Simulation summary

Q: What does r2SCAN give for Au6PdTb [#225] (remark: 4f moments left out)?
A: The magnetic moment is 0.00 μB per atom.

Task: estimate the r2SCAN result for FeMn5C3 [#31].
Answer: magnetic moment 1.72 μB per atom

Q: What does PBE give for Cs4Cu3F8 [I4/mmm]?
A: The magnetic moment is 0.00 μB per atom.

Task: estimate the r2SCAN+rVV10 result for CuYBaS3 [#63].
Answer: magnetic moment 0.00 μB per atom

Task: estimate the r2SCAN+rVV10 result for LiI [P63/mmc].
Answer: magnetic moment 0.00 μB per atom

Q: What does r2SCAN+rVV10 give for SnLi2F4 [#12]?
A: The magnetic moment is 0.00 μB per atom.

Q: What does PBE give for AuAg3Te2 [#4]?
A: The magnetic moment is 0.00 μB per atom.

Q: What does rev-vdW-DF2 give for In2ZrCl6 [Fm-3m]?
A: The magnetic moment is 0.00 μB per atom.

Task: estimate the r2SCAN result for Ga2Mg2BaN4 [#8].
Answer: magnetic moment 0.00 μB per atom

Q: What does r2SCAN give for Li4(O2)F3 [C2/m]?
A: The magnetic moment is 0.00 μB per atom.

Q: What does r2SCAN+U give for RbCoO2 [Pca21]?
A: The magnetic moment is 0.00 μB per atom.

Task: estimate the r2SCAN result for YTlO2 [#166].
Answer: magnetic moment 0.00 μB per atom

Task: estimate the r2SCAN result for V2Ag7F9 [#1].
Answer: magnetic moment 0.00 μB per atom

Q: What does r2SCAN give for OsRe [#51]?
A: The magnetic moment is 0.00 μB per atom.

Task: estimate the r2SCAN+D4 result for PtBr2 [#14].
Answer: magnetic moment 0.00 μB per atom

Task: estimate the r2SCAN+rVV10 result for Mg4LiSb3 [#162].
Answer: magnetic moment 0.00 μB per atom